With DFT (r2SCAN), we obtain for LuThFe4 (space group F-43m) a total spin moment of 7.61 μB per formula unit.

Calculations on MgSe (space group P6_3/mmc) with rev-vdW-DF2 yield a total spin moment of 0.00 μB per formula unit.

With hybrid DFT (HSE06), we obtain for Ba5Nb2O9(O2) (space group C2/c) a total spin moment of 0.00 μB per formula unit.

With r²SCAN+U, we obtain for Mn2SiO5 (space group Pnnm) a total spin moment of 0.00 μB per formula unit.

Calculations on SnPt2Cr2Sb (space group R3m) with DFT-PBEsol (remark: not the ground state) yield a total spin moment of 5.72 μB per formula unit.

With DFT (r2SCAN), we obtain for HfMgAg2O4 (space group P2/m) a total spin moment of 0.00 μB per formula unit.

Calculations on HgNi3XeO8 (space group R-3m) with r²SCAN+U yield a total spin moment of 0.00 μB per formula unit.

With DFT (r2SCAN), we obtain for Zn3Ni12Ti (space group Im-3m) a total spin moment of 4.29 μB per formula unit.

Calculations on rhombohedral CrCl3 (space group R-3) with DFT (r2SCAN) (remark: the magnetic order is undecided) yield a total spin moment of 3.0 μB per formula unit.

Calculations on KRh5ZnP2 (space group P4/mmm) with DFT (r2SCAN) (remark: the magnetic order is undecided) yield a total spin moment of 0.00 μB per formula unit.

Calculations on Ba4Nb25O40 (space group P2/m) with DFT (r2SCAN) yield a total spin moment of 0.00 μB per formula unit.

With r²SCAN+U, we obtain for Ag2Mn3O8 (space group R-3m) a total spin moment of 7.01 μB per formula unit.